DFT results

MS0 run on Au3In (space group Pmmn) finished: volume of the unit cell = 141.5 Å³, number of formula units Z = 2
PET-OMat-S (machine-learned potential) run on Ta2NbAl9 (space group C2/m) finished: cell volume V = 384.3 Å³, number of atoms in the cell = 24, volume per atom = 16.01 Å³